Calculated properties

With r2SCAN, we obtain for calcium palladium silicide (CaPd3Si2) (space group C2/m) an energy released on N2 uptake of 3.67 eV per molecule and a first-step N2 uptake by mass of 1.7 %.